crystal, space group, theory, remark, heat of formation [eV/atom]
Ag3CrF7, Cm, DFT-r2SCAN, doubtful: it includes the strain energy of another functional's geometry, -1.90